Calculated properties

With PET-OMat-S (machine-learned potential), we obtain for SnGeSi3 (space group R3m) an arithmetic mean of the Voigt and Reuss shear moduli of 42.41 GPa, a Young's modulus (Voigt–Reuss–Hill average) of 104.5 GPa, an elastic stiffness coefficient c11 of 124.4 GPa, an elastic stiffness coefficient c12 of 36.11 GPa, an elastic stiffness coefficient c13 of 31.02 GPa and an elastic stiffness coefficient c33 of 141.2 GPa.